Computed values

We ran r²SCAN+SOC on La2AgS4 in P2_1/c and found that its valence spin splitting is 0.00 meV, its valence spin splitting coefficient α is 0.00 eV Å, its conduction spin splitting is 0.00 meV and its conduction spin splitting coefficient α is 0.00 eV Å.
When RhPCl2 in P3m1 is calculated with r²SCAN+SOC, the valence spin splitting is 44 meV and the conduction spin splitting is 26 meV.
When BaCuScTe3 in Cmcm is calculated with r²SCAN+SOC, the valence spin splitting is 0.00 meV, the valence spin splitting coefficient α is 0.00 eV Å, the conduction spin splitting is 0.00 meV and the conduction spin splitting coefficient α is 0.00 eV Å.
We ran r²SCAN+SOC on KC3O4N5 in P2_1/c and found that its valence spin splitting is 0.00 meV, its valence spin splitting coefficient α is 0.00 eV Å, its conduction spin splitting is 0.00 meV and its conduction spin splitting coefficient α is 0.00 eV Å.
We ran r²SCAN+SOC on Ca5GeBi2 in Pnma and found that its valence spin splitting is 0.00 meV, its valence spin splitting coefficient α is 0.00 eV Å, its conduction spin splitting is 0.00 meV and its conduction spin splitting coefficient α is 0.00 eV Å.
We ran r²SCAN+SOC on K2LiCoCl6 in P-3m1 and found that its valence spin splitting is 0.00 meV, its valence spin splitting coefficient α is 0.00 eV Å, its conduction spin splitting is 0.00 meV and its conduction spin splitting coefficient α is 0.00 eV Å.
We ran r²SCAN+SOC on K2Ca2BiSb in P4mm and found that its valence spin splitting is 0.00 meV, its conduction spin splitting is 0.00 meV and its conduction spin splitting coefficient α is 0.05 eV Å.
When Cs3Bi(PO4)2 in P-3m1 is calculated with r²SCAN+SOC, the valence spin splitting is 0.00 meV, the valence spin splitting coefficient α is 0.00 eV Å, the conduction spin splitting is 0.00 meV and the conduction spin splitting coefficient α is 0.00 eV Å.
We ran r²SCAN+SOC on C8H16Cl3N4S2Sb in P-1 and found that its valence spin splitting is 0.00 meV, its valence spin splitting coefficient α is 0.00 eV Å, its conduction spin splitting is 0.00 meV and its conduction spin splitting coefficient α is 0.00 eV Å.
We ran r²SCAN+SOC on NaLi5F6 in C2/m and found that its valence spin splitting is 0.00 meV, its valence spin splitting coefficient α is 0.00 eV Å, its conduction spin splitting is 0.00 meV and its conduction spin splitting coefficient α is 0.00 eV Å.
When BaTi2F10 in C2/c is calculated with r²SCAN+SOC, the valence spin splitting is 0.00 meV, the valence spin splitting coefficient α is 0.00 eV Å, the conduction spin splitting is 0.00 meV and the conduction spin splitting coefficient α is 0.00 eV Å.
When Rb3Y2BiSe6 in C2/m is calculated with r²SCAN+SOC, the valence spin splitting is 0.00 meV, the valence spin splitting coefficient α is 0.00 eV Å, the conduction spin splitting is 0.00 meV and the conduction spin splitting coefficient α is 0.00 eV Å.
When Rb2Al2Si3O10 in Fdd2 is calculated with r²SCAN+SOC, the valence spin splitting is 0.00 meV and the conduction spin splitting is 0.00 meV.
We ran r²SCAN+SOC on TlCu2Br2Cl in Cmcm and found that its valence spin splitting is 0.00 meV, its valence spin splitting coefficient α is 0.00 eV Å, its conduction spin splitting is 0.00 meV and its conduction spin splitting coefficient α is 0.00 eV Å.
When ordered BaI0.5Cl1.5 in P-4m2 is calculated with r²SCAN+SOC, the valence spin splitting is 0.00 meV and the conduction spin splitting is 0.00 meV.
We ran r²SCAN+SOC on ZrSeSBr2 in P-1 and found that its valence spin splitting is 0.00 meV, its valence spin splitting coefficient α is 0.00 eV Å, its conduction spin splitting is 0.00 meV and its conduction spin splitting coefficient α is 0.00 eV Å.